Computed values

According to WC, VSn2 (P6222) (remark: other calculations of this phase find no net moment) has a magnetic moment of 0.63 μB/formula unit. At the r²SCAN level, orthorhombic intermetallic Nb$_{3}$Cr$_{3}$Ga$_{2}$ (Pmm2) (remark: doubtful) shows a magnetic moment per formula unit of 0.34 μB.